Calculated properties

crystal & symmetry & system & functional & electrical resistivity due to phonon scattering at 77 K in the Ziman approximation, using r2SCAN with any correction for spin-orbit interaction [micro-ohm cm] \\
\hline
LaGeBi & Cmcm & - & the Boltzmann equation for a metal (r2SCAN, scaled by Ziman's formula, with PBEsol's spin-orbit correction) & 6.83 \\
HfZrN$_2$ & P6$_3$/mmc & spin-orbit: if heavy & the Boltzmann equation for a metal (r2SCAN, scaled by Ziman's formula, with PBEsol's spin-orbit correction) & 3.25 \\
ZrAuZn$_2$ & Cmcm & - & the Boltzmann equation for a metal (r2SCAN, scaled by Ziman's formula, with PBEsol's spin-orbit correction) & 5.37 \\